| Compound | Space group | Functional | Result |
|---|---|---|---|
| Bi2RuO5 | P1 | r²SCAN+rVV10 | cell volume 890.9 Å³; number of atoms in the cell 64 |
| RaO | P63/mmc | PET-MAD-S 1.6 (machine-learned potential) | cell volume (Z = 2) 90.44 Å³; volume per atom 22.61 Å³ |